When MnFe₃Si₈ (P4/mmm, tetragonal) is calculated with r2SCAN+SOC, the Mn orbital moment for magnetization along the c axis is 0.004 Bohr magnetons.

When NiAs-type MnBi is calculated with r2SCAN+SOC, the Mn orbital moment for magnetization along the c axis is 0.055 Bohr magnetons and the m_orb(Mn) for M ∥ a is 0.084 Bohr magnetons.

When ScCoCu (Imma, orthorhombic) is calculated with r2SCAN+SOC, the m_orb(Sc) for M ∥ a is -0.002 Bohr magnetons, the m_orb(Co) for M ∥ a is 0.067 Bohr magnetons and the Co orbital moment for magnetization along the c axis is 0.058 Bohr magnetons.

We ran r2SCAN+SOC on MnRhPtCu (F4̄3m, cubic) and found that its Rh orbital moment for magnetization along [1 1̄ 1] is -0.024 Bohr magnetons, its Cu orbital moment for magnetization along [1 1̄ 1] is 0.001 Bohr magnetons and its Rh orbital moment for magnetization along [110] is -0.001 Bohr magnetons.

We ran r2SCAN+SOC on D03 Fe3Co (Fm-3m) and found that its m_orb(Co) for M ∥ a is 0.069 Bohr magnetons.

We ran r2SCAN+SOC on TaNb₂Fe (I4/mmm, tetragonal) and found that its Fe orbital moment for magnetization along the c axis is 0.056 Bohr magnetons and its m_orb(Fe) for M ∥ a is 0.056 Bohr magnetons.

We ran r2SCAN+SOC on TiVF₆ (Fm3̄m, cubic) and found that its m_orb(Ti) for M ∥ a is -0.006 Bohr magnetons and its m_orb(V) for M ∥ a is -0.031 Bohr magnetons.

We ran r2SCAN+SOC on VFeAl (I4mm, tetragonal) and found that its V orbital moment for magnetization along the c axis is -0.011 Bohr magnetons and its m_orb(V) for M ∥ a is -0.012 Bohr magnetons.

We ran r2SCAN+SOC on CrFeRuSi (F4̄3m, cubic) and found that its Cr orbital moment for magnetization along [1 1̄ 1] is -0.012 Bohr magnetons, its Fe orbital moment for magnetization along [1 1̄ 1] is 0.013 Bohr magnetons, its Ru orbital moment for magnetization along [1 1̄ 1] is 0.002 Bohr magnetons, its Cr orbital moment for magnetization along [110] is -0.013 Bohr magnetons, its Fe orbital moment for magnetization along [110] is 0.003 Bohr magnetons and its Ru orbital moment for magnetization along [110] is 0.002 Bohr magnetons.

When Ti2MnCo3 (P63/mmc) is calculated with r2SCAN+SOC, the Co orbital moment for magnetization along the c axis is 0.083 Bohr magnetons and the m_orb(Co) for M ∥ a is 0.070 Bohr magnetons.

When FeIr₂Ge₄ (C2/m, monoclinic) is calculated with r2SCAN+SOC, the Fe orbital moment for magnetization along the b axis is 0.068 Bohr magnetons.

When HfFeB₃ (Cmcm, orthorhombic) is calculated with r2SCAN+SOC, the Fe orbital moment for magnetization along the c axis is 0.059 Bohr magnetons and the mL(Fe) with the spin axis along [1 −0.08 0] is 0.076 Bohr magnetons.

We ran r2SCAN+SOC on AgCuCr₄Se₈ (F4̄3m, cubic) and found that its m_orb(Ag) for M ∥ a is 0.008 Bohr magnetons, its m_orb(Cu) for M ∥ a is 0.015 Bohr magnetons and its m_orb(Cr) for M ∥ a is -0.010 Bohr magnetons.

When elpasolite Rb₂KCrF₆ is calculated with r2SCAN+SOC, the m_orb(Cr) for M ∥ a is -0.025 Bohr magnetons.

We ran r2SCAN+SOC on AgMnTe₂ (P2₁/m, monoclinic) and found that its Ag orbital moment for magnetization along [302] is 0.001 Bohr magnetons and its mL(Ag) with the spin axis along [−0.56 0 1] is -0.004 Bohr magnetons.

We ran r2SCAN+SOC on VCr3As4 (P2/m) and found that its V orbital moment for magnetization along the b axis is -0.026 Bohr magnetons.